DFT results

[DFT-r2SCAN] Co6RhPt (P-6m2): site moments (Rh) = 0.79 μB, site moments (Pt) = 0.38 μB
[r²SCAN+rVV10] Cl4Pu (P2/c): site moments (Pu) = 3.80 μB
[DFT-r2SCAN] Ba2LuO6Rh (Fm-3m): site moments (Rh) = 0.91 μB, site moments (O) = 0.13 μB
[r²SCAN+rVV10] C12H8CuN4O2 (P-1): site moments (Cu) = 0.65 μB
[r²SCAN+U] TlMgPuBr6 (P-31c): site moments (Pu) = 4.81 μB
[DFT-r2SCAN] LaCm(PO4)2 (I-4m2): site moments (Cm) = 6.51 μB
[DFT-r2SCAN] Ag2F6H3 (C2/c): site moments (Ag) = 0.33 μB
[DFT-r2SCAN] La2O6Pu (Immm): site moments (Pu) = 2.16 μB
[DFT-r2SCAN] Cr2Pt9Ti (P4/mmm): site moments (Cr) = 3.17 μB
[r²SCAN+rVV10] Br6CeTl (R-3): site moments (Tl) = 0.17 μB, site moments (Ce) = 0.35 μB, site moments (Br) = 0.04 μB
[r²SCAN+rVV10] CrPu2Se6Tl3 (C2/m): site moments (Cr) = 3.06 μB, site moments (Pu) = 4.80 μB
[DFT-r2SCAN] Hf2Pd9Ti (P4/mmm): site moments (Ti) = 0.34 μB
[DFT-r2SCAN] AlCoNi14 (Amm2): site moments (Co) = 1.81 μB, site moments (Al) = -0.05 μB
[r²SCAN+U+rVV10] Cl12CuMg5 (C2/m): site moments (Cu) = 0.62 μB
[DFT-r2SCAN] Ba2HfO6Rh (Fm-3m): site moments (Rh) = 0.49 μB, site moments (O) = 0.07 μB
[DFT-r2SCAN] B3MnMo (Cmcm): site moments (Mo) = -0.09 μB, site moments (Mn) = 2.20 μB
[r²SCAN+U] O8Ti3V (C222): site moments (V) = 0.78 μB
[DFT-r2SCAN] AlGa3Mn3Ni9 (Pm-3m): site moments (Mn) = 3.66 μB, site moments (Al) = -0.06 μB
[DFT-r2SCAN] Mn3RhSc2 (P6_3/mmc): site moments (Sc) = -0.27 μB, site moments (Rh) = 0.14 μB
[DFT-r2SCAN] Cu6OF11 (P1): site moments (O) = 0.37 μB